compound, symmetry, method, computed band gap [eV]
CrNiIr6, P4/mmm, HSE06, 0.00